Simulation summary

When V2CIn (space group P63/mmc) is calculated with DFT-PBEsol (remark: without LO-TO splitting), the highest zone-center phonon frequency is 701 cm⁻¹.

When rhombohedral AsAt3 (space group No. 148) is calculated with rVV10, the calculated smallest direct gap is 1.335 eV.

When orthorhombic GeTe2 (space group No. 72) is calculated with r2SCAN+rVV10, the states at the Fermi level per eV per atom of its element (Ge 4s) is 0.018, the states at the Fermi level per eV per atom of its element (Ge 4p) is 0.006, the states at the Fermi level per eV per atom of its element (Te 5s) is 0.001 and the states at the Fermi level per eV per atom of its element (Te 5p) is 0.18.

We ran r2SCAN+U on monoclinic NpMnCl5 (space group No. 15) and found that its energy above hull is 112 meV/atom and its density is 3.33 g/cm³.

We ran r2SCAN+U and HSE06 on Co5FeS8 (space group F-43m) (remark: signs depend on the cell's orientation) and found that its piezoelectric stress coefficient (e14) is 0.23 C/m².

When the (311) surface plane of cubic CuZrSb (space group No. 216) is calculated with DFT-r2SCAN (remark: perhaps lowered by a distortion), the surface energy is 0.5 J/m².

We ran r2SCAN with HSE06's shift on amorphous Ta64Hf27Si9 oxide (remark: a learned potential made the glass) and found that its calculated Tauc gap is 4.792 eV and its refractive index at 633 nm is 2.072.

When tetragonal CrWTa4 (space group No. 123) is calculated with DFT-r2SCAN, the net magnetic moment is 0.0 μB per atom.

When K(H2S)(SH) (space group Cmc21) is calculated with r2SCAN+rVV10, the mean Bader basin volume (K) is 21.7 Å³, the mean Bader basin volume (H) is 5.8 Å³ and the mean Bader basin volume (S) is 30.9 Å³.

When monoclinic RuMnCa2O6 (space group No. 12) is calculated with DFT-HSE06, the calculated least direct gap is 1.39 eV.

When orthorhombic Zn5Pt6Si (space group No. 71) is calculated with DFT-r2SCAN, the resistivity times mean free path along worst axis is 20.9 ×10⁻¹⁶ Ω m².

When cubic CuRuHf2 (space group No. 225) is calculated with DFT-PBEsol, the formation energy is -0.4 eV per atom.

We ran r2SCAN+rVV10 shifted to the HSE06 gap on triclinic C10H13O11Pr (space group No. 2) (remark: 4f levels left out) and found that its onset of direct absorption at 1 per μm is 4.32 eV, its calculated onset above band gap is 0.03 eV, its onset of direct absorption at 10 per μm is 4.40 eV, its direct absorption at 589 nm is 0.00 per μm and its efficiency of an ideal solar cell 0.5 μm thick by direct absorption is 0.0 %.

When Ba5Sn2As6 (space group Pbam) is calculated with r2SCAN+rVV10, the mean Bader charge (Ba) is 1.33 e, the mean Bader charge (Sn) is 0.59 e and the mean Bader charge (As) is -1.30 e.

When tetragonal Sn2InI5 (space group No. 140) is calculated with r2SCAN+rVV10, the electron mass (in the ab plane) is 0.22 m_e.

We ran PET-OMat-S (machine-learned potential) on Cd3Sn2Se3TeS (space group Cm) and found that its shear modulus (Hill average) is 5.81 GPa, its Young's modulus (Hill average) is 16.04 GPa, its Poisson's ratio (Hill average) is 0.381, its longitudinal speed of sound in a polycrystal is 2.455 km/s, its transverse speed of sound in a polycrystal is 1.078 km/s and its elastic Debye temperature is 113.8 K.